Computed values

PdIn (space group Pm-3m, cubic) / DFT (r2SCAN) / T<sub>c</sub> (μ* = 0.10) 0.98 K / T<sub>c</sub> (μ* = 0.16) 0.27 K
LaRh<sub>2</sub>Ga<sub>2</sub> (space group P4/nmm, tetragonal) / DFT (r2SCAN) / T<sub>c</sub> (μ* = 0.10) 4.3 K / T<sub>c</sub> (μ* = 0.16) 2.8 K
tetragonal diplatinum silicide / PBEsol with spin–orbit coupling / T<sub>c</sub> (μ* = 0.10) 0.00 K / T<sub>c</sub> (μ* = 0.16) 0.00 K
CoNi<sub>3</sub>Si<sub>8</sub> (space group Pm-3m, cubic) / DFT (r2SCAN) / T<sub>c</sub> (μ* = 0.10) 0.00 K / T<sub>c</sub> (μ* = 0.16) 0.00 K